First-principles data

trigonal Ga<sub>2</sub>VTi<sub>3</sub>N<sub>2</sub> [P3m1, #156]
functional: r2SCAN
magnetization M: 0.00 μB/atom

lautite (CuAsS) [Pnma, #62], free carriers (electrons)
functional: r2SCAN+SOC
remark: The undoped crystal's own electrons and holes change the coefficient by 10 μV/K or more up to 10¹⁹ per cm³ at 300 K, up to 10²⁰ at 600 K and up to 10²⁰ at 900 K, and the second set's often at heavier doping and lower temperature too. Those values hang on the overlap, and on giving electrons and holes the same relaxation time. r2SCAN can close a real gap. HSE06 gives these bands a gap of 0.57 eV
thermopower S with 1e+18 carriers/cm³ at 300 K: -62 μV K⁻¹
thermopower S with 1e+19 carriers/cm³ at 300 K: -120 μV K⁻¹
thermopower S with 1e+20 carriers/cm³ at 300 K: -129 μV K⁻¹
thermopower S with 1e+21 carriers/cm³ at 300 K: -36 μV K⁻¹

La3Ag2Zn2 [Immm]
functional: r2SCAN
unscreened Drude plasma frequency ħω_p: 2.80 eV
smallest principal Drude plasma energy ħω_p: 2.35 eV
position of the lowest plasmon resonance: 11.04 eV
−ε<sub>1</sub>/ε<sub>2</sub> at 633 nm: 0.94
solar energy absorption of an opaque layer: 34 %
visible light transmittance of a 10 nm film: 35 %

rhombohedral Pa<sub>2</sub>H<sub>2</sub>SeS<sub>2</sub> [R-3m, #166]
functional: HSE06
calculated band-gap energy: 1.15 eV

orthorhombic SmLa<sub>2</sub>O<sub>3</sub>I<sub>3</sub> [Cmme, #67]
functional: r2SCAN
modulus of elasticity in shear: 17 GPa
elastic modulus (E): 42 GPa

PtTa gate on amorphous SiO<sub>2</sub>
functional: r2SCAN with HSE06 band edges
remark: a learned potential made the glass; doubtful
Φ<sub>Bp</sub>: 4.94 eV

tetragonal PdCaSi<sub>3</sub> [I4mm, #107]
functional: r2SCAN
remark: metallic, and in good metals electrons carry most of the heat
Pugh's ratio B/G: 2.55
P-wave velocity V<sub>P</sub>: 5.89 km s⁻¹
transverse wave speed c<sub>T</sub>: 2.99 km s⁻¹
mean acoustic wave velocity: 3.35 km s⁻¹
Debye temperature: 383 K
minimum lattice thermal conductivity κ<sub>min</sub>: 0.98 W/m-K

tetragonal PtRuNi<sub>6</sub> [P4/mmm, #123]
functional: r2SCAN
D(E<sub>F</sub>) with spin-orbit interaction: 1.06 per eV per atom
cohesion energy calculated with SO coupling: 4.82 eV per atom

monoclinic Be<sub>2</sub>ZnSe<sub>3</sub> [Cc, #9], fluorine on the selenium site (FSe), at (0.14, 0.1, 0.39), Wyckoff 4a
functional: r2SCAN with HSE06 band edges
free-to-bound emission linewidth at 300 K (electron capture in charge state 0): 0.58 eV

cubic GaCoRuTi [F-43m, #216]
functional: r2SCAN
atomic volume: 13.0 Å3/atom

tetragonal HgZnSi<sub>2</sub>Bi<sub>4</sub> [I-4, #82]
functional: PBEsol
density of electronic states g(E) within roughly 0.2 eV on either side of the Fermi level: 0.089 states/eV per atom
polycrystalline shear modulus in the Voigt-Reuss-Hill approximation: 17.00 GPa
isotropic Young's modulus in the Voigt–Reuss–Hill (VRH) scheme: 45.17 GPa
c<sub>11</sub>: 59.33 GPa
c<sub>12</sub>: 36.49 GPa
c<sub>13</sub>: 36.65 GPa

rhombohedral Cd<sub>2</sub>HgO<sub>3</sub> [R-3m, #166]
functional: AFQMC on cohesion (with the RPA's size correction)
AFQMC cohesive energy: 2.81 eV per atom
relative correlation contribution to the cohesive energy: 62 %

ZnO [P63mc], interstitial O
functional: r2SCAN with HSE06 band edges
Franck–Condon relaxation energy on electron trapping by the +1 charge state: 0.27 eV
⟨ħω⟩ (e⁻ capture, initial q = +1): 80 meV
classical CC-diagram barrier to nonradiative electron trapping by a defect of charge +1: 1.54 eV
emission maximum assuming radiative electron capture by a center of charge +1: 1.29 eV
free-to-bound emission linewidth at 300 K (electron capture in charge state +1): 0.36 eV

amorphous Hf76Ti24 oxide
functional: r2SCAN+rVV10
remark: a learned potential made the glass; this method failed its lab check; its conductivities tend to be low
Allen–Feldman thermal conductivity κ<sub>AF</sub> at 300 K: 0.855 W/m-K
α(300 K): 0.332 mm²/s

K2O2Zn [Ibam, orthorhombic]
functional: r2SCAN
root mean square displacement (RMSD) of O along the crystallographic a axis at 298 K: 0.131 Å
rms displacement of O along the b axis at 298 K: 0.120 Å
root mean square atomic displacement (O, ∥ c, 298 K): 0.125 Å

FeO6Sm3 [Cmc2_1, orthorhombic]
functional: HSE06
remark: 4f moments left out
magnitude of the largest Fe magnetic moment within atomic spheres: 3.77 μB
magnitude of the largest O magnetic moment within atomic spheres: 0.18 μB

tetragonal MgCsRbBrCl<sub>3</sub> [I4mm, #107], (001)-plane biaxial strain: +2%
functional: HSE06
remark: without LO-TO splitting
maximum zone-center phonon frequency (no LO-TO splitting): 277 cm⁻¹

β-gallia [C2/m, #12], chlorine on the oxygen site complexed with magnesium on the gallium site (ClO–MgGa)
functional: PBE0
association energy ((Cl<sub>O</sub>–Mg<sub>Ga</sub>) (q = +1) from Cl<sub>O</sub> (q = +1) + Mg<sub>Ga</sub> (q = 0), energy cost of separating the pair): 0.35 eV
association energy ((Cl<sub>O</sub>–Mg<sub>Ga</sub>) (q = 0) from Cl<sub>O</sub> (q = +1) + Mg<sub>Ga</sub> (q = -1), energy cost of separating the pair): 0.66 eV

hexagonal In<sub>3</sub>Co<sub>2</sub>Hf<sub>3</sub> [P-62m, #189]
functional: r2SCAN
largest sphere-integrated spin magnetic moment: 1.21 μB
splitting between spin-up and spin-down bands averaged over the top 1 eV of filled states: 0.014 eV
average spin splitting within 1 eV above the conduction band minimum: 0.014 eV
largest transport spin polarization: 0.0 %
E(best non-AM order) − E(best AM order): 29 meV per magnetic atom

L21 InHfPd<sub>2</sub> (100), terminated by a half-occupied layer of Pd over HfIn
functional: r2SCAN
workfunction: 4.28 eV

monoclinic Ga<sub>2</sub>Au<sub>6</sub>Ge [C2/m, #12]
functional: r2SCAN
real part ε<sub>1</sub> of the complex permittivity for 633 nm light: -20
Im(ε) at 633 nm: 20

Sc5O6 [C2/m], (10-1) surface
functional: r2SCAN
workfunction: 1.80 eV

monoclinic NiCuP<sub>2</sub>O<sub>7</sub> [C2, #5]
functional: r2SCAN+U
atomic volume: 10.6 Å3/atom

hexagonal Ti<sub>2</sub>Ge [P-62m, #189]
functional: r2SCAN
phonon energy at which the cumulative resistivity at 77 K reaches 50% of its total: 17 meV

tetragonal Pt<sub>2</sub>Ca<sub>3</sub> [P4/mbm, #127]
functional: r2SCAN
formation energy: -0.87 eV per atom

rhombohedral SnBi<sub>2</sub>CaO<sub>6</sub> [R3, #146]
functional: PBEsol
a-axis length: 5.859 Å
c-axis length: 14.77 Å
mass density: 7.631 g/cm^3
average nearest-neighbor distance ⟨d<sub>NN</sub>⟩: 2.152 Å

monoclinic AlCs<sub>6</sub>Sb<sub>3</sub> [P2<sub>1</sub>/m, #11], calculated at 300 K
functional: r2SCAN+rVV10
phonon frequency below which 50% of the heat is carried: 19 cm⁻¹
phonon frequency below which 90% of the heat is carried: 59 cm⁻¹

Y2Ru3PtSi4 [P-4m2]
functional: r2SCAN
bulk modulus B<sub>0</sub>: 165 GPa

Ti5Ge3 [P63/mcm], Ge and Ti on each other's sites, charge: 0
functional: r2SCAN
remark: ends as another defect, in which an exchanged atom lies far from the site that it was given
site-exchange energy for two neighboring atoms: 4.16 eV

monoclinic YGeF<sub>7</sub> [P2<sub>1</sub>, #4], hole carriers
functional: r2SCAN+SOC
remark: The holes are so heavy that they may hop rather than move in bands, which the calculation assumes
thermopower S with 1e+18 carriers/cm³ at 900 K: 887 μV K⁻¹
thermopower S with 1e+19 carriers/cm³ at 900 K: 689 μV K⁻¹
thermopower S with 1e+20 carriers/cm³ at 900 K: 491 μV K⁻¹
thermopower S with 1e+21 carriers/cm³ at 900 K: 295 μV K⁻¹

monoclinic Pu<sub>2</sub>TlNaCl<sub>8</sub> [P2/m, #10]
functional: r2SCAN+rVV10
atomic volume: 30.2 Å3/atom

tetragonal Co<sub>2</sub>ScB<sub>2</sub>C [I4/mmm, #139]
functional: r2SCAN
average atomic basin volume of scandium from Bader analysis: 9.8 Å3
average atomic basin volume of cobalt from Bader analysis: 11.3 Å3
average atomic basin volume of boron from Bader analysis: 6.6 Å3
average atomic basin volume of carbon from Bader analysis: 14.2 Å3